K₄Ac₃PuTe₈ (R3̄m); r2SCAN+rVV10; site moments (Pu) 5.00 μB
CrMn₂Pt (P4/mmm); DFT (r2SCAN); site moments (Cr) -3.37 μB; site moments (Mn) 3.73 μB; site moments (Pt) 0.16 μB
Ba2Sr3Bi3 (P63/mcm); r2SCAN+rVV10; site moments (Sr) 0.05 μB
Ba₄Y₂Cu₅PdO₁₄ (Pmmm); DFT (r2SCAN); site moments (Pd) 0.33 μB
Na₃CrNp₃S₈ (R3̄m); DFT (r2SCAN); site moments (Cr) 2.95 μB; site moments (Np) 3.41 μB
B2 uranium monobismuthide; r2SCAN+rVV10; site moments (U) 2.79 μB; site moments (Bi) -0.23 μB [lab value: UBi (Fm-3m): ordered moment 3 μB (for U, neutron diffraction)]
EuPdTl₂ (Cmcm); DFT (r2SCAN); site moments (Eu) 6.85 μB
C₁₆H₁₄FeN₆S₄ (P1̄); r2SCAN+rVV10; site moments (Fe) 3.36 μB
Ce4ThN5 (I4/m); DFT (r2SCAN); site moments (Ce) 0.65 μB; site moments (Th) 0.03 μB
Li₂Cu₂PuS₄ (C2/m); DFT (r2SCAN); site moments (Cu) -0.08 μB; site moments (Pu) 4.16 μB
Hf₂FeIr₉ (P4/mmm); DFT (r2SCAN); site moments (Fe) 3.25 μB
EuZr₄(PO₄)₆ (R3̄); DFT (r2SCAN); site moments (Eu) 6.81 μB
AgCrUS₄ (Imma); DFT (r2SCAN); site moments (Cr) 2.83 μB; site moments (U) 1.94 μB
CaY₂Mg₆ (P6/mmm); DFT (r2SCAN); site moments (Y) 0.13 μB
Mn2Pd5Cu (I4/mmm); DFT (r2SCAN); site moments (Mn) 4.14 μB
Ni₂Pt (Cmcm); DFT (r2SCAN); site moments (Pt) 0.37 μB